First-principles data

crystal & space group & functional & number of 5s electrons per indium atom in filled states & E$_F$-referenced center of mass of the occupied In 5s partial DOS [eV] & number of 5p electrons per indium atom in filled states & E$_F$-referenced center of mass of the occupied In 5p partial DOS [eV] & number of 5s electrons per tin atom in filled states & E$_F$-referenced center of mass of the occupied Sn 5s partial DOS [eV] \\
\hline
orthorhombic Sr$_2$InSn$_5$ & No. 71 & DFT-r2SCAN & 1.3 & -5.27 & 2.1 & -3.03 & 1.6 & -7.03 \\